{"formula": "Pd₂AuIn intermetallic", "sg": "No. 123", "xc": "PBEsol+DMFT", "electronic heat capacity coefficient [mJ/(mol K²)]": 1.708}
{"formula": "YMnGa₆ intermetallic", "sg": "No. 123", "xc": "r²SCAN", "distance to the convex hull [meV atom⁻¹]": 57, "cohesive energy (E_coh) [eV/atom]": 3.37, "DOS at the Fermi level [per eV per atom]": 0.21, "γ_band [mJ/(mol K²)]": 4.00, "ρ [g/cm3]": 6.46}
{"formula": "iron nickel nitride (Fe₃Ni₂N)", "sg": "No. 213", "xc": "r²SCAN", "distance to the convex hull [meV atom⁻¹]": 48, "cohesive energy (E_coh) [eV/atom]": 4.75, "DOS at the Fermi level [per eV per atom]": 0.82, "γ_band [mJ/(mol K²)]": 11.64, "ρ [g/cm3]": 8.10}
{"formula": "Hf₄ZrCo₅ intermetallic", "sg": "No. 123", "xc": "r²SCAN", "distance to the convex hull [meV atom⁻¹]": 1, "cohesive energy (E_coh) [eV/atom]": 5.87, "DOS at the Fermi level [per eV per atom]": 0.42, "γ_band [mJ/(mol K²)]": 9.9, "ρ [g/cm3]": 11.39, "heat of formation with spin-orbit effects included [eV/atom]": -0.401}
{"formula": "hafnium niobium gallium carbide (Hf₂Nb₄Ga₃C₃)", "sg": "No. 15", "xc": "r²SCAN", "distance to the convex hull [meV atom⁻¹]": 1, "cohesive energy (E_coh) [eV/atom]": 6.52, "DOS at the Fermi level [per eV per atom]": 0.29, "γ_band [mJ/(mol K²)]": 8.2, "ρ [g/cm3]": 9.03, "heat of formation with spin-orbit effects included [eV/atom]": -0.707}
{"formula": "cobalt chromium nitride (CoCrN₂)", "sg": "No. 160", "xc": "r²SCAN", "distance to the convex hull [meV atom⁻¹]": 125, "cohesive energy (E_coh) [eV/atom]": 4.76, "DOS at the Fermi level [per eV per atom]": 0.44, "γ_band [mJ/(mol K²)]": 4.16, "ρ [g/cm3]": 5.61}
{"formula": "ZrCoZn₅ intermetallic", "sg": "No. 123", "xc": "PBEsol+DMFT", "electronic heat capacity coefficient [mJ/(mol K²)]": 13.797}
{"formula": "Ni2Rh4IrPt2", "sg": "C2/m", "xc": "r²SCAN", "distance to the convex hull [meV atom⁻¹]": 69, "cohesive energy (E_coh) [eV/atom]": 5.51, "DOS at the Fermi level [per eV per atom]": 1.15, "γ_band [mJ/(mol K²)]": 24.30, "ρ [g/cm3]": 15.08, "heat of formation with spin-orbit effects included [eV/atom]": -0.003}
{"formula": "Ti2FeCo", "sg": "P4/mmm", "xc": "PBEsol+DMFT", "electronic heat capacity coefficient [mJ/(mol K²)]": 13.100}
{"formula": "titanium molybdenum arsenide (TiMoAs)", "sg": "No. 189", "xc": "PBEsol+DMFT", "electronic heat capacity coefficient [mJ/(mol K²)]": 2.460}
{"formula": "amorphous B–Si–P–O (17.4 at.% B, 14.2 at.% Si, 3.9 at.% P and 64.4 at.% O)", "xc": "r²SCAN+rVV10", "remark": "a learned potential made the glass", "vibrational entropy at 300 K [k_B per atom]": 1.65, "zero-point energy (ZPE) [meV atom⁻¹]": 117}
{"formula": "zirconium aluminum silicide (Zr₂AlSi₂)", "sg": "No. 15", "xc": "r²SCAN", "distance to the convex hull [meV atom⁻¹]": 22, "cohesive energy (E_coh) [eV/atom]": 5.63, "DOS at the Fermi level [per eV per atom]": 0.42, "γ_band [mJ/(mol K²)]": 4.90, "ρ [g/cm3]": 5.19}
{"formula": "zirconium germanide (ZrGe₂)", "sg": "No. 63", "xc": "ab initio molecular dynamics (r²SCAN, at a learned potential's melting point)", "melting enthalpy ΔH_m from first-principles molecular dynamics [kJ/mol]": 108.3, "solid-to-liquid volumetric change at the melting point [%]": 11.7, "volume of the solid at the calculated melting point from ab initio molecular dynamics [A^3/atom]": 19.48, "DFT-MD liquid density ρ_L at the computed T_m [g/cm3]": 6.02, "liquid-phase diffusion constant ⟨D⟩ averaged over all atoms at the computed melting point, from DFT-MD [10⁻⁵ cm²/s]": 3.3, "AIMD density of states at the Fermi level of the liquid at the calculated melting point [per eV and atom]": 0.58}
{"formula": "CuPdPtSe4", "sg": "Imma", "xc": "r²SCAN", "distance to the convex hull [meV atom⁻¹]": 26, "cohesive energy (E_coh) [eV/atom]": 3.74, "DOS at the Fermi level [per eV per atom]": 0.47, "γ_band [mJ/(mol K²)]": 7.70, "ρ [g/cm3]": 7.88, "heat of formation with spin-orbit effects included [eV/atom]": -0.335}
{"formula": "ScHf3Ti2", "sg": "P-62m", "xc": "PBEsol+DMFT", "electronic heat capacity coefficient [mJ/(mol K²)]": 12.936}
{"formula": "TaVPd₄ intermetallic", "sg": "No. 12", "xc": "r²SCAN", "distance to the convex hull [meV atom⁻¹]": 15, "cohesive energy (E_coh) [eV/atom]": 5.23, "DOS at the Fermi level [per eV per atom]": 0.44, "γ_band [mJ/(mol K²)]": 6.18, "ρ [g/cm3]": 12.08, "heat of formation with spin-orbit effects included [eV/atom]": -0.393}